Computed values

* In2VO5 [Pna21, no. 33]: PBEsol+U highest polar longitudinal frequency 791 cm-1
* AgMg2AlTe4 [I-42m], electrons: HSE06 + spin-orbit coupling Seebeck coefficient at 300 K (doping 1e+18 per cm³) -268 μV/K, Seebeck coefficient at 300 K (doping 1e+19 per cm³) -103 μV/K, Seebeck coefficient at 300 K (doping 1e+20 per cm³) -41 μV/K